Formula; Symmetry; Method; Remark; Result
Cs2RbAlF6; Fm-3m; r²SCAN; -; unit cell volume (Z = 4) 736.8 Å³
Mn3Pb; Pm-3m; TM; not the ground state; "volume of the unit cell 62.52 Å³; number of atoms in the cell 4"
Sr16FeSc7W8O48; P-1; r2SCAN+U; -; "cell volume 1035 Å³; number of atoms in the cell 80; volume per atom 12.94 Å³"
MgRh2In; Fm-3m; GGA-PBEsol; -; volume of the conventional unit cell (Z = 4) 246.4 Å³
Cs2HgBr4 (cesium tetrabromomercurate); P21; GGA-PBEsol; -; unit cell volume (14 atoms) 556.1 Å³
1T-niobium diselenide; P-3m1; LDA; -; "unit cell volume 61.92 Å³; number of atoms in the cell 3"
RuSb2Te; P21/c; r²SCAN; -; unit cell volume (Z = 8) 814.1 Å³
MnFe3Ga2; Cmmm; r²SCAN; -; cell volume V (Z = 2) 153.5 Å³
MgCdSe2; R-3m; GGA-PBEsol; -; "conventional cell volume (hexagonal axes) 256.6 Å³; number of formula units Z 3"
Ba8RhAu3; C222; r²SCAN; -; "volume of the conventional unit cell 1154 Å³; number of atoms in the cell 24"
A-type cerium(III) oxide; -; optB88-vdW; -; "unit cell volume 77.05 Å³; number of atoms in the cell 5; volume per atom 15.41 Å³"
scheelite-type strontium tungstate; -; r²SCAN; -; "volume of the unit cell 354.1 Å³; number of formula units Z 4; volume per atom 14.76 Å³"
Pb3Si7; I-4m2; PET-OMat-S (machine-learned potential); -; "volume of the unit cell 516.6 Å³; number of atoms in the cell 20; volume per atom 25.83 Å³"
Zr5BSn3; P63/mcm; r²SCAN; -; "unit-cell volume 369.3 Å³; number of atoms in the cell 18; volume per atom 20.52 Å³"
NbCrAlC; P63mc; GGA-PBE; -; unit cell volume (Z = 2) 103.4 Å³
Ag2CdSiS4; Pc; r²SCAN; -; "volume of the unit cell 357.1 Å³; number of formula units Z 2"
Mg6ZnVO8; P4/mmm; r2SCAN+U; -; "cell volume 151.8 Å³; number of formula units Z 1; volume per atom 9.490 Å³"
Ti2SiO6; C2; rigid-ion Morse (force field); -; cell volume V (18 atoms) 298.6 Å³
ordered ZnS0.5Te0.5; R3m; vdW-DF-cx; -; "unit cell volume (hexagonal axes) 285.1 Å³; number of atoms in the cell 12"
Heusler Co2MnSi; Fm-3m; r²SCAN; -; "volume of the conventional unit cell 174.1 Å³; number of formula units Z 4"
Li5CaEuBi3; I4mm; r2SCAN+rVV10; -; cell volume (20 atoms) 470.4 Å³
Ta2Rh2Pt; C2/m; r²SCAN; -; "unit-cell volume (Z = 2) 155.7 Å³; volume per atom 15.57 Å³"
Heusler TiNi2Ga; -; SevenNet-l3i5 (machine-learned potential); -; "volume of the unit cell 204.1 Å³; number of formula units Z 4; volume per atom 12.76 Å³"
La2NiO4; Cmce; PBE+U; -; "volume of the conventional unit cell 389.2 Å³; number of formula units Z 4"
Tm2O2S (thulium oxysulfide); P-3m1; GGA-PBE; -; "cell volume 79.05 Å³; number of formula units Z 1"
Cs2Sr2PAs; P4mm; GGA-PBEsol; -; unit cell volume (6 atoms) 232.2 Å³
AlVW2O8; P2/c; r2SCANh; -; "unit cell volume 243.8 Å³; number of formula units Z 2"
ZrNb2Tc3; P4/mmm; r²SCAN; -; "volume of the conventional unit cell (Z = 1) 99.06 Å³; volume per atom 16.51 Å³"
SnTe2; P-3m1; rev-vdW-DF2; -; "unit-cell volume 93.91 Å³; number of formula units Z 1"
W2CSi; Pmm2; PET-MAD-S 1.6 (machine-learned potential); -; volume of the conventional unit cell (4 atoms) 52.13 Å³
CaLaCu2As2; P-3m1; optB88-vdW; -; "unit cell volume (6 atoms) 125.6 Å³; volume per atom 20.93 Å³"
Cu4In2Al2S6TeSe; P1; MACE-MPA-0 (machine-learned potential); -; "volume of the unit cell 348.8 Å³; number of formula units Z 1; volume per atom 21.80 Å³"